DFT results

- NdK2P2S7(10-2) surface (P21/c, No. 14), terminated by K over S, from the bulk band edges: DFT-HSE06 (remark: 4f levels left out) surface electron affinity 2.37 eV
- PbCa2S3 (P-3m1, No. 164): PET-MAD-S 1.6 (machine-learned potential) volume 24.5 Å³/atom
- Cu5Sr2F14 (C2/c, No. 15): DFT-r2SCAN hole mass (along b) 31 m_e
- Al4CO4 (Cmc21, No. 36), Au substitutional on Al (site 3 of 3), 1 in 24: DSH calculated gap between filled and empty levels 3.252 eV
- Cu5Co4 (I4/mmm, No. 139), on the lattice of Pd4Cu5: PBEsol+DMFT largest lasting moment of a d shell in the paramagnet 1.609 μB, largest instantaneous moment of a d shell 1.857 μB
- Sn3Pd2 (P63/mmc, No. 194): r²SCAN+SOC calculated band gap 0.00 eV
- half-Heusler NiMgSb: DFT-r2SCAN reflectance (450 nm) 33 %, reflectance (550 nm) 10 %, reflectance (633 nm) 43 %, reflectance (650 nm) 44 %
- GaCuBeTe3 (Cm, No. 8): SevenNet-0+D3(BJ) (machine-learned potential) (remark: without LO-TO splitting) top optical phonon 426 cm-1